{"compound": "KInTe2", "space_group": "I4/mcm", "method": "r²SCAN", "unit cell volume [Å³]": 563.9, "number of atoms in the cell": 16}
{"compound": "RbMgP3O6", "space_group": "R3", "method": "LDA", "unit cell volume (hexagonal axes) [Å³]": 508.7, "number of formula units Z": 3}
{"compound": "Sc4AsSe3", "space_group": "I4/mmm", "method": "HSE12s+SOC", "unit cell volume (16 atoms) [Å³]": 322.9}
{"compound": "LiGaSiF6", "space_group": "P312", "method": "r²SCAN", "unit cell volume [Å³]": 121.0, "number of atoms in the cell": 9}
{"compound": "Cu3AgI4", "space_group": "P-43m", "method": "r²SCAN", "unit cell volume (8 atoms) [Å³]": 233.1}
{"compound": "CoPtH6", "space_group": "R-3", "method": "GGA-PBEsol", "unit cell volume (hexagonal axes, 24 atoms) [Å³]": 157.0}
{"compound": "CaWO4", "space_group": "P2/c", "method": "r²SCAN", "unit cell volume (12 atoms) [Å³]": 154.3}
{"compound": "BeZn2S3", "space_group": "Imm2", "method": "LDA", "unit cell volume (12 atoms) [Å³]": 202.0}
{"compound": "InAlO3", "space_group": "R-3c", "method": "GGA-PBE", "unit cell volume (hexagonal axes) [Å³]": 308.4, "number of atoms in the cell": 30, "volume per atom [Å³]": 10.28}
{"compound": "Cs2MgS3", "space_group": "P21/c", "method": "r2SCAN+rVV10", "unit cell volume (24 atoms) [Å³]": 778.1}
{"compound": "Nb7Fe3B8", "space_group": "P6/mmm", "method": "GGA-PBE", "unit cell volume [Å³]": 198.5, "number of formula units Z": 1, "volume per atom [Å³]": 11.03}
{"compound": "C6H7NO3", "space_group": "P2_1/m", "method": "MACE-MPA-0+D3(BJ) (machine-learned potential)", "unit cell volume (Z = 2) [Å³]": 340.5}
{"compound": "Lu5In3", "space_group": "P6_3/mcm", "method": "MS2", "unit cell volume [Å³]": 415.4, "number of atoms in the cell": 16}
{"compound": "delafossite LaCuO2", "space_group": "R-3m", "method": "SevenNet-l3i5 (machine-learned potential)", "unit cell volume (hexagonal axes) [Å³]": 219.9, "number of formula units Z": 3, "volume per atom [Å³]": 18.33}
{"compound": "CoNiP", "space_group": "P4/nmm", "method": "PET-OMat-S (machine-learned potential)", "unit cell volume (6 atoms) [Å³]": 65.60}
{"compound": "TiPtS2Se2", "space_group": "Cm", "method": "PET-MAD-S 1.6+D3(BJ) (machine-learned potential)", "unit cell volume (12 atoms) [Å³]": 244.5, "volume per atom [Å³]": 20.38}
{"compound": "Na3Sc3Ga2N6", "space_group": "P-6", "method": "GGA-PBEsol", "unit cell volume [Å³]": 184.2, "number of atoms in the cell": 14}
{"compound": "LiMn3CrO8", "space_group": "R3m", "method": "r2SCAN+U", "unit cell volume (hexagonal axes, 39 atoms) [Å³]": 406.8, "volume per atom [Å³]": 10.43}
{"compound": "KZn(SO4)Br", "space_group": "P4/n", "method": "r²SCAN", "unit cell volume [Å³]": 275.7, "number of formula units Z": 2}
{"compound": "LaCd2", "space_group": "P6/mmm", "method": "LDA", "unit cell volume (Z = 1) [Å³]": 74.56, "volume per atom [Å³]": 24.85}
{"compound": "PdAu", "space_group": "P-6m2", "method": "EAM (force field)", "unit cell volume [Å³]": 31.80, "number of formula units Z": 1}
{"compound": "TlGaAl2Cl8", "space_group": "P-3m1", "method": "r2SCAN+rVV10", "unit cell volume (Z = 1) [Å³]": 403.7}
{"compound": "NaLaTi2O6", "space_group": "P4/mmm", "method": "PBE+U", "unit cell volume (10 atoms) [Å³]": 121.8}
{"compound": "Hf2S2SeTe", "space_group": "P3m1", "method": "rev-vdW-DF2", "unit cell volume [Å³]": 146.9, "number of atoms in the cell": 6, "volume per atom [Å³]": 24.48}